Calculated properties

Task: estimate the DFT (r2SCAN) result for Sr2PdSi3 [No. 191].
Answer: smallest silicon–silicon separation d_min 2.39 Å, minimum Pd–Si interatomic distance 2.43 Å, minimum Sr–Si interatomic distance 3.31 Å and minimum Sr–Pd interatomic distance 3.32 Å

Q: What does r2SCAN+U give for Ba2InMoO6 [No. 139]?
A: The ratio of bulk to shear moduli (K/G) is 1.89, the longitudinal wave velocity is 6.21 km s⁻¹, the transverse speed of sound is 3.46 km s⁻¹, the mean sound velocity v_m is 3.85 km s⁻¹, the characteristic Debye temperature Θ is 474 K and the theoretical minimum κ_L is 1.2 W m⁻¹ K⁻¹.

Q: What does r2SCAN+rVV10 give for Sr2AgAu3Bi4 [No. 115]?
A: The mean imaginary part of the interband dielectric function from 800 to 2500 nm is 17.

Task: estimate the DFT (r2SCAN) result for In2Te2S [No. 44].
Answer: n (E ∥ a) 2.821, refractive index n_b (E ∥ b) 2.880 and index of refraction for c-polarized light 2.665

Q: What does DD-RSH-CAM give for hydrogen at an interstitial site (H_i) in MgZnS2 [No. 26]?
A: The (-/+) defect level above the top of the valence band is 2.96 eV and the (-/+) defect level below the bottom of the conduction band is 1.84 eV.

Q: What does DFT (r2SCAN) give for YPd4Ga2 [No. 136]?
A: The C_abs/V of a small sphere in water (400–700 nm) is 19 μm²/μm³ and the C_abs/V of a small sphere in water (700–1350 nm) is 5.1 μm²/μm³.

Task: estimate the DFT (r2SCAN) result for CuMnGeS4 [No. 74].
Answer: g(E_F) 0.34 per eV per atom

Q: What does DFT (LDA) give for a (11-20)-oriented surface of Li2PbF6 [No. 162] (10.1 Å thick film)?
A: The CBM depth below vacuum is 7.4 eV.